First-principles data

HSE06 with spin-orbit coupling where it matters, averaged at 300 K, over all directions run on monoclinic InMgAgSe3 [Cm] finished: average hole effective mass (HSE06) = 0.73 m₀